Calculated properties

When Lu$_2$RaO$_4$ (space group No. 227) is calculated with DFT-HSE06, the cell volume (56 atoms) is 968.8 Å³ and the volume per atom is 17.30 Å³.
We ran DFT-r2SCAN on CdK$_2$Rb$_4$P$_2$Te (space group No. 166) and found that its cell volume (hexagonal axes, 30 atoms) is 1274 Å³ and its volume per atom is 42.45 Å³.
We ran DFT-PBE on antifluorite magnesium stannide and found that its cell volume is 316.7 Å³ and its number of atoms in the cell is 12.
When PbCu$_4$GeS$_4$Se$_2$ (space group No. 8) is calculated with PET-MAD-S 1.6 (machine-learned potential), the cell volume (Z = 2) is 497.5 Å³.
When TiTa2NbMo4 (space group R-3m) is calculated with MACE-MPA-0 (machine-learned potential), the cell volume (hexagonal axes, 24 atoms) is 402.4 Å³ and the volume per atom is 16.77 Å³.
When Ni$_6$VNb (space group No. 12) is calculated with DFT-PBEsol, the cell volume (16 atoms) is 181.4 Å³.
We ran DFT-PBEsol on ZnAuFe (space group No. 129) and found that its cell volume (6 atoms) is 82.62 Å³.
When MgRbAsBr$_5$Cl (space group No. 1) is calculated with BEEF-vdW, the cell volume is 319.1 Å³ and the number of formula units Z is 1.
When LiMgPO4 (space group Pnma) is calculated with BLYP, the cell volume (28 atoms) is 295.7 Å³.
We ran DFT-HSE06 on Al$_2$ZnZr$_3$ (space group No. 123) and found that its cell volume (6 atoms) is 113.4 Å³.
When Ra3SrN2F2 (space group Cm) is calculated with DFT-r2SCAN, the cell volume is 377.4 Å³ and the number of atoms in the cell is 16.
When CuAgNiCo (space group No. 25) is calculated with HSE12s (remark: doubtful), the cell volume (4 atoms) is 57.34 Å³.